r²SCAN run on Y4SiO8 (#12) finished: distance from yttrium to the closest atom in its first coordination shell = 2.127 Å, longest Y bond length in the first coordination shell = 2.523 Å